DFT results

Formula; Symmetry; Method; Result
scheelite-type BaMoO4; I41/a; r2SCAN+rVV10; "isotropic modulus of rigidity 26.5 GPa; effective isotropic Young modulus Y 70.3 GPa; ν_iso 0.327; C11 103 GPa; C12 62.2 GPa; C13 48.6 GPa"
AgCs₃Po; #176; r2SCAN+rVV10; DOS at the Fermi level (SOC included) 0.27 per eV per atom